Simulation summary

## NaCrGe2O6 (C2/c, no. 15), at 300 K
r2SCAN+U results
lattice thermal conductivity: 4.6 W/(m K)
isotopically pure lattice thermal conductivity: 4.6 W/(m K)
lattice thermal conductivity in 100 nm grains: 3.5 W/(m K)
lattice thermal diffusivity: 1.7 mm²/s
isochoric heat capacity: 2.65 MJ/(m³ K)
heat capacity weighted anharmonic linewidth percent of frequency: 2.3

## RbTl3Mn2Cl9 (P-3m1, no. 164)
HSE06 results
calculated gap of one spin: 4.91 eV

## ScNiAl2 (Cmcm)
r²SCAN results
volume: 15.8 Å³/atom

## YCo2Ge4 (Pnma, no. 62)
r²SCAN results
states at the Fermi level per eV per atom of its element (Y 4d): 0.24
states at the Fermi level per eV per atom of its element (Co 3d): 0.48
states at the Fermi level per eV per atom of its element (Ge 4s): 0.037
states at the Fermi level per eV per atom of its element (Ge 4p): 0.15

## Ag2PbF8 (C2/m, no. 12)
r2SCAN+rVV10 results
net moment: 0.00 μB/atom

## TaNi2In (Fm-3m, no. 225)
GGA-PBEsol results
lowest optical phonon at the zone centre (negative if imaginary): 138.7 cm⁻¹
electron-phonon coupling constant λ: 0.571
electrons' mean free path at 300 K: 3.266 nm

## NdP3O9 (C222_1, no. 20)
r²SCAN results
energy of formation: -2.71 eV/atom

## Pt2ThSe4 (Cmmm, no. 65)
r2SCAN+rVV10 results
net moment: 0.00 μB/atom

## NiCu3 (P6_3/mmc, no. 194)
r²SCAN results
interband ε2 (0.5 eV): 20
interband ε2 (0.75 eV): 33
interband ε2 (1 eV): 34
interband ε2 (1.25 eV): 29
interband ε2 (1.5 eV): 25
interband ε2 (2 eV): 19

## Ca2As (I4/mmm, no. 139)
r2SCAN+rVV10 results
states at the Fermi level per eV per atom of its element (Ca 3d): 0.14
states at the Fermi level per eV per atom of its element (As 4s): 0.005
states at the Fermi level per eV per atom of its element (As 4p): 0.034

## ZnTi(SO4)3 (R3c), electrons
HSE06 + SOC results
highest power factor over relaxation time (300 K): 10 ×10¹⁰ W/(m K² s)
highest power factor over relaxation time (600 K): 8.9 ×10¹⁰ W/(m K² s)
highest power factor over relaxation time (900 K): 7.5 ×10¹⁰ W/(m K² s)

## Pd3Ag4Au4 (Immm, no. 71)
r²SCAN results
volume: 16.6 Å³/atom

## RbNaTlSb (R3m)
r2SCAN+rVV10 shifted to the HSE06 gap results
refractive index at 589 nm (across c): 4.60
refractive index at 589 nm (along c): 2.74

## TiSn2O4 (P42/mbc), interstitial Sn
r2SCAN with HSE06 band edges results
remark: further charges may be stable
emission width at 300 K (electron capture at charge +4): 0.42 eV

## diamond cubic Si, Sb–As complex (Sb_Si–As_Si)
HSE06 results
binding energy (positive if they attract) (As_Si(+1) + Sb_Si(+1) → As_Si–Sb_Si(+2)): -0.56 eV
binding energy (positive if they attract) (As_Si(+1) + Sb_Si(+1) + e⁻ → As_Si–Sb_Si(+1)): -0.20 eV
binding energy (positive if they attract) (As_Si(+1) + Sb_Si(+1) + 2 e⁻ → As_Si–Sb_Si(0)): 0.10 eV

## pyrite-type MgTe2, conduction-band electrons
r2SCAN + SOC results
remark: The undoped crystal's own electrons and holes change the coefficient by 10 μV/K or more up to 10¹⁸ per cm³ at 900 K, and the second set's often at heavier doping and lower temperature too. Those values hang on the gap, and on giving electrons and holes the same relaxation time. r2SCAN usually makes a gap too narrow. HSE06 gives these bands a gap of 1.73 eV
Seebeck coefficient at 300 K (doping 1e+18 per cm³): -408 μV/K
Seebeck coefficient at 300 K (doping 1e+19 per cm³): -218 μV/K
Seebeck coefficient at 300 K (doping 1e+20 per cm³): -85 μV/K
Seebeck coefficient at 300 K (doping 1e+21 per cm³): -65 μV/K